Simulation summary

* monoclinic RbTaCl6 (space group C2/c): r²SCAN+rVV10 volume of the conventional unit cell 853.4 Å³, number of atoms in the cell 32